{"formula": "α-W", "xc": "rev-vdW-DF2", "theoretical band gap [eV]": 0.0, "experimental value": "band gap = 0 eV (a metal, no gap)"}
{"formula": "SbBr3", "sg": "R-3, No. 148", "xc": "HSE06", "theoretical band gap [eV]": 3.4}
{"formula": "uranium oxide (UO)", "sg": "R-3m, No. 166", "xc": "r²SCAN", "theoretical band gap [eV]": 0.0}
{"formula": "thallium rhenium oxide (TlReO4)", "sg": "P2_1, No. 4", "case": "no spin", "xc": "r²SCAN", "theoretical band gap [eV]": 3.9}
{"formula": "vacancy-ordered double perovskite Cs2SnBr6", "sg": "Fm-3m, No. 225", "xc": "HSE06", "theoretical band gap [eV]": 2.4}
{"formula": "RbTl2BS3", "sg": "P2_1/m, No. 11", "xc": "r2SCAN+rVV10", "theoretical band gap [eV]": 1.8}
{"formula": "ICl3", "sg": "P-1, No. 2", "xc": "HSE06", "theoretical band gap [eV]": 2.7}
{"formula": "niobium chromium nitride (Nb2CrN3)", "sg": "P-6m2, No. 187", "case": "on the lattice of Nb2MoN3", "xc": "PBEsol", "theoretical band gap [eV]": 0.0}